formula & space group & system & method & remark & result \\
\hline
Mg6Si2N & Fm-3m & - & r2SCAN & metallic, and in good metals electrons carry most of the heat & electronic thermal conductivity from the Wiedemann–Franz law at room temperature 16 W/(m·K); B/G 1.49; vl 7.39 km s⁻¹; transverse elastic wave velocity vt 4.40 km s⁻¹; average sound velocity 4.87 km s⁻¹; Debye temperature TD 566 K; minimum lattice contribution to the thermal conductivity 1.4 W/(m·K) \\
wurtzite beryllia & - & vacancy on the O sublattice paired with Li at the Be position (V_{O}–Li_{Be}) & HSE06 & - & binding energy (p-type limit, EF = Ev, positive if bound) 0.77 eV; binding energy (EF = Ev + Eg/2, positive if bound) 0.48 eV; binding energy (neutral pair from neutral constituents, positive if bound) 4.38 eV \\
monoclinic Mg₂NbN₃ (magnesium niobium nitride) & C2/c & - & r2SCAN & - & 46 component of the elastic stiffness tensor in Voigt notation -31.7 GPa \\
CdCN2 & R-3m & +1% biaxial strain in the (0001) plane & PBEsol & without LO-TO splitting & highest Γ-point phonon frequency 2007 1/cm \\
orthorhombic Co₄Ca₂B₄ON & Cmmm & +2.4% strain along [100], no Poisson relaxation & r2SCAN & - & DOS near EF (about ±0.4 eV) 0.520 states/eV per atom; strain energy 6.415 meV/atom; applied uniaxial stress (σ > 0 for tension) 7.981 GPa \\
orthorhombic intermetallic LaIr₂Al₅ & Immm & - & r2SCAN & - & average QTAIM charge of La 1.56 e; average QTAIM charge of Ir -4.59 e; average QTAIM charge of Al 1.52 e \\
monoclinic Ti₂GeO₅ & P2₁/c & - & r2SCAN+U & - & ΔHf -2.80 eV/atom \\
Na3AgAu2Se3 & P21/m & - & r2SCANh & - & static dielectric constant ε0 7.3 \\
monoclinic intermetallic Sr₃Ni₄Ga₂ & C2/m & - & r2SCAN & - & width of the hyperbolic region 0.00 eV; ⟨ε2^inter⟩ (800–2500 nm) 30 \\
monoclinic intermetallic LaIrAuSn₂ & P2₁/m & - & r2SCAN & - & imaginary part of the dielectric constant due to interband transitions at 0.5 eV 42; imaginary part of the dielectric constant due to interband transitions at 0.75 eV 33; imaginary part of the dielectric constant due to interband transitions at 1 eV 26; imaginary part of the dielectric constant due to interband transitions at 1.25 eV 26; imaginary part of the dielectric constant due to interband transitions at 1.5 eV 19; imaginary part of the dielectric constant due to interband transitions at 2 eV 13 \\
chalcopyrite ZnGeAs2 & I-42d & Zn 2p core level, reference: zinc, in space group 194 & r2SCAN & - & binding energy EB (E_VBM = 0) 1021.55 eV; chemical shift of the core level -0.25 eV; initial-state contribution to the core-level shift -0.80 eV; final-state contribution to the core-level shift 0.55 eV \\
Pr(OH)3 & P63/m & - & HSE06 & 4f levels left out & computed minimum direct band gap 5.39 eV \\
rhombohedral SnMg₂GeO₆ & R3 & - & optPBE-vdW & - & electron effective mass 0.31 m_e \\
monoclinic Ba₆As₂NS & P2₁/c & - & r2SCAN+rVV10 & - & number of electrons in occupied 2p states per N atom 4.8; centroid of the occupied N 2p PDOS (EF = 0) -1.85 eV; number of electrons in occupied 3p states per S atom 5.3; centroid of the occupied S 3p PDOS (EF = 0) -3.68 eV \\
Ca3IrGa3Ge2 & P-62m & - & r2SCAN & - & imaginary part of the dielectric constant due to interband transitions at 0.5 eV 8.2; imaginary part of the dielectric constant due to interband transitions at 0.75 eV 13; imaginary part of the dielectric constant due to interband transitions at 1 eV 15; imaginary part of the dielectric constant due to interband transitions at 1.25 eV 21; imaginary part of the dielectric constant due to interband transitions at 1.5 eV 20; imaginary part of the dielectric constant due to interband transitions at 2 eV 20 \\
triclinic C₆H₆CeNO₈S & P1̄ & - & r2SCAN+rVV10 & - & absolute value of eQV_zz/h at the sulfur nucleus 3.23 MHz; highest S NQR frequency 1.79 MHz \\